DFT results

According to PET-OMat-S (machine-learned potential), rhombohedral ZnZr$_2$N in R$\bar{3}$m, No. 166 has a cell volume (hexagonal axes, 12 atoms) of 195.2 Å³.
According to DFT-r2SCAN, Nd1 Ni2 Sn2 in P4/nmm, #129 has a cell volume (Z = 2) of 197.4 Å³.
At the r2SCAN+rVV10 level, rhombohedral KBO$_2$ (potassium metaborate) in R$\bar{3}$c, No. 167 shows a cell volume (hexagonal axes, Z = 18) of 989.3 Å³.
At the PET-OMat-S (machine-learned potential) level, trigonal ZrTaN$_2$ in P$\bar{3}$m1, No. 164 shows a cell volume of 47.09 Å³ and a number of atoms in the cell of 4.
According to DFT-PBEsol, Ag2NiSn in Pmn21 has a cell volume (8 atoms) of 128.9 Å³.
According to revTPSS, tetragonal Cu$_8$Ge in I4/mmm, No. 139 has a cell volume of 209.0 Å³ and a number of atoms in the cell of 18.
At the DFT-r2SCAN level, monoclinic TaNb$_2$Mo$_3$ in P2/m, No. 10 shows a cell volume (Z = 1) of 99.95 Å³.
According to r2SCAN+rVV10, Br5 K1 Zn2 in P2₁/m, #11 has a cell volume of 488.0 Å³ and a number of formula units Z of 2.
At the r2SCAN+rVV10 level, triclinic RhClF$_8$ in P$\bar{1}$, No. 2 shows a cell volume (20 atoms) of 267.2 Å³.
According to DFT-PBEsol, Al4 Co1 Pt2 Ta1 in P4/mmm, #123 has a cell volume (Z = 1) of 113.8 Å³.
At the r2SCAN+D3(BJ)-ATM level, orthorhombic NaAlTe$_2$ in Amm2, No. 38 shows a cell volume of 225.3 Å³, a number of atoms in the cell of 8 and a volume per atom of 28.17 Å³.
According to vdW-DF3-opt2, Na2BaP2 in I4/mmm has a cell volume of 245.9 Å³ and a number of atoms in the cell of 10.
At the DFT-PBEsol level, trigonal TiCo$_5$S$_6$ in P$\bar{3}$1m, No. 162 shows a cell volume of 149.4 Å³ and a number of atoms in the cell of 12.
At the DFT-r2SCAN level, hexagonal Ni$_2$B (dinickel boride) in P$\bar{6}$2m, No. 189 shows a cell volume of 78.32 Å³ and a number of atoms in the cell of 9.
According to Stillinger-Weber (force field), trigonal Cd$_2$Zn$_2$S$_3$Se in P3m1, No. 156 has a cell volume of 181.8 Å³ and a number of atoms in the cell of 8.
At the PET-OMAD-S (machine-learned potential) level, rhombohedral ordered In$_{0.25}$Ga$_{0.75}$Sb in R3m, No. 160 shows a cell volume (hexagonal axes) of 720.2 Å³, a number of atoms in the cell of 24 and a volume per atom of 30.01 Å³.
According to DFT-r2SCAN, trigonal La$_2$Pd$_6$Zn in P$\bar{3}$m1, No. 164 has a cell volume of 170.3 Å³ and a number of formula units Z of 1.
According to RPBE, orthorhombic TaMnZn in Ama2, No. 40 has a cell volume of 345.7 Å³, a number of atoms in the cell of 24 and a volume per atom of 14.40 Å³.
According to DFT-PBEsol, LiNO₃ in R-3c has a cell volume (hexagonal axes, Z = 6) of 283.4 Å³ and a volume per atom of 9.448 Å³.
According to r2SCAN+rVV10, cubic CsCdSb in P2$_1$3, No. 198 has a cell volume of 469.3 Å³ and a number of formula units Z of 4.
According to mBEEF, rhombohedral ordered MgSe$_{0.5}$Te$_{0.5}$ in R3m, No. 160 has a cell volume (hexagonal axes) of 357.6 Å³, a number of atoms in the cell of 12 and a volume per atom of 29.80 Å³.
According to PET-OMat-S (machine-learned potential), monoclinic NiMn$_2$S$_4$ in C2/m, No. 12 (remark: not the ground state) has a cell volume (14 atoms) of 200.5 Å³.
At the PBEsol+U level, Ti4Ni4In2BiSb in I-4 shows a cell volume (Z = 2) of 399.6 Å³.
According to r2SCAN+U, monoclinic Lu$_2$MnO$_4$ in P2$_1$/c, No. 14 has a cell volume of 366.0 Å³ and a number of formula units Z of 4.
According to MS-B86bl, orthorhombic HfTaB$_2$ in Amm2, No. 38 has a cell volume (8 atoms) of 95.72 Å³.
According to HSEsol, orthorhombic Cs$_{10}$SbAsS$_8$Cl$_4$ in Imm2, No. 44 has a cell volume of 1891 Å³ and a number of formula units Z of 2.
At the r2SCAN+rVV10 level, orthorhombic Ga$_3$As$_2$Sb in Cmc2$_1$, No. 36 shows a cell volume of 585.5 Å³ and a number of atoms in the cell of 24.
At the B3LYP level, hexagonal Ca$_{26}$ThC$_{27}$Se$_9$ in P$\bar{6}$m2, No. 187 shows a cell volume (Z = 1) of 1240 Å³.
According to DFT-r2SCAN, SrTi2Al20 in Fd-3m has a cell volume of 3157 Å³ and a number of atoms in the cell of 184.
At the r2SCAN+D3(BJ) level, monoclinic BiBr$_3$ (bismuth(III) bromide) in P2$_1$/c, No. 14 shows a cell volume (Z = 2) of 285.5 Å³ and a volume per atom of 35.69 Å³.
According to DFT-r2SCAN, orthorhombic TaWMo$_2$Si$_8$ in Pmmm, No. 47 has a cell volume (12 atoms) of 164.0 Å³.
According to DFT-HSE06, orthorhombic Ca$_5$Sb$_2$Te$_2$ in Cmce, No. 64 has a cell volume of 1138 Å³ and a number of formula units Z of 4.